Simulation summary

When Cs2RbTl2Br7 in I4/mmm is calculated with r²SCAN+rVV10, the DOS at EF is 0.19 per eV per atom.

When Sc3MoB7 in Cmcm is calculated with r²SCAN, the DOS at EF is 0.14 per eV per atom.

We ran r²SCAN on CrNiAs in P-62m and found that its DOS at EF is 0.26 per eV per atom.

When Rh4AuZn5 in P4/mmm is calculated with r²SCAN, the DOS at EF is 0.34 per eV per atom.

When BaAg5Al7 in Imm2 is calculated with r²SCAN, the DOS at EF is 0.24 per eV per atom.

We ran r²SCAN on Ga2Al3O8 in C2/m and found that its DOS at EF is 0.25 per eV per atom.

When InBi (indium monobismuthide) in P63mc is calculated with r²SCAN+rVV10, the DOS at EF is 0.021 per eV per atom.

We ran r²SCAN on LaY2Ga4 in Immm and found that its DOS at EF is 0.54 per eV per atom.

When Ca2Ni2Si in C2/c is calculated with r²SCAN, the DOS at EF is 0.51 per eV per atom.

When ScPd5In4 in P4/mmm is calculated with r²SCAN, the DOS at EF is 0.37 per eV per atom.

When DyCoSn in Pnma is calculated with r²SCAN, the DOS at EF is 0.51 per eV per atom.

We ran r²SCAN on Mg2Pd6BP in P-1 and found that its DOS at EF is 0.35 per eV per atom.

We ran r²SCAN on Zr2Rh3In in P-3m1 and found that its DOS at EF is 0.86 per eV per atom.

We ran r²SCAN on La3WC3 in Cmcm and found that its DOS at EF is 0.26 per eV per atom.

When NbV3Sn2C2 in P3m1 is calculated with r²SCAN, the DOS at EF is 0.54 per eV per atom.

We ran r²SCAN on Sc3ZrO6 in P21/m and found that its DOS at EF is 0.061 per eV per atom.

We ran r²SCAN on MoCr5Si2 in P-4m2 and found that its DOS at EF is 0.58 per eV per atom.

When Fr2YbF4 in I4/mmm is calculated with r²SCAN, the DOS at EF is 0.55 per eV per atom.

We ran r²SCAN+rVV10 on Ca4PuSe5 in I4/mmm and found that its DOS at EF is 0.16 per eV per atom.

When Mn3As in Cmcm is calculated with r²SCAN, the DOS at EF is 0.57 per eV per atom.

We ran r²SCAN on La2Mg4RuAg in Amm2 and found that its DOS at EF is 0.71 per eV per atom.

We ran r²SCAN on YCo2Al3 in Imma and found that its DOS at EF is 0.51 per eV per atom.

We ran r²SCAN on AgZr4S8 in F-43m and found that its DOS at EF is 0.31 per eV per atom.

When Cu3AsSe2S2 in Fmm2 is calculated with r²SCAN, the DOS at EF is 0.15 per eV per atom.